tetragonal SnGeO₂ (space group P4/nmm) by DFT-LDA -> volume of the unit cell 121.5 Å³, number of formula units Z 2